{"compound": "LaNiPdGe2", "space_group": "I-4m2, tetragonal", "method": "r2SCAN", "Vzz(Ge) [×10²¹ V/m²]": 8.04, "η of the EFG at Ge": 0.12, "unsigned quadrupole coupling constant (QCC) of Ge [MHz]": 38.1, "highest NQR transition frequency for Ge [MHz]": 6.34}